First-principles data

Formula & Space group & Theory & Result \\
\hline
Sn$_{2}$GeSi & Cm, No. 8 & PBE & unit-cell volume (24 atoms) 689.2 Å³ \\
CrB-type scandium monosilicide & Cmcm, No. 63 & HSE12s+SOC & unit-cell volume (Z = 4) 143.7 Å³ \\